tin monocarbide (SnC) (space group P63mc, #186) by DFT (PBEsol) => volume of the conventional unit cell (Z = 8) 254.9 Å³
Cd2La3Zn (space group P4/mmm, #123) by DFT-LDA => volume of the conventional unit cell 162.4 Å³, number of atoms in the cell 6
As6GeHf4Pb (space group I-42m, #121) by DFT-LDA => volume of the conventional unit cell 450.9 Å³, number of formula units Z 2
HgP2 (space group Pna21, #33) by r2SCAN meta-GGA => volume of the conventional unit cell 276.8 Å³, number of atoms in the cell 12
As2ClLi3Ni2 (space group I4/mmm, #139) by r2SCAN meta-GGA => volume of the conventional unit cell 250.7 Å³, number of formula units Z 2
C14 Laves phase Cr2Ti by vdW-DF2 => volume of the conventional unit cell (12 atoms) 168.8 Å³
ordered In0.5Ga0.5As (space group P3m1, #156) by SCAN => volume of the conventional unit cell 102.2 Å³, number of atoms in the cell 4
barium tellurite (BaTeO3) (space group P21/m, #11) by DFT (PBE) => volume of the conventional unit cell 194.3 Å³, number of formula units Z 2
rocksalt strontium monosulfide by DFT (PBE) => volume of the conventional unit cell (Z = 4) 222.7 Å³, volume per atom 27.84 Å³
dilanthanum trisulfide (La2S3) (space group P-3m1, #164) by PET-MAD-S 1.6 (machine-learned potential) => volume of the conventional unit cell 135.2 Å³, number of formula units Z 1, volume per atom 27.03 Å³
WSSe (space group Cm) by r2SCAN+D3(BJ) => volume of the conventional unit cell (Z = 10) 579.3 Å³
Al2InN4Sc (space group C2/m, #12) by DFT (PBEsol) => volume of the conventional unit cell 161.1 Å³, number of formula units Z 2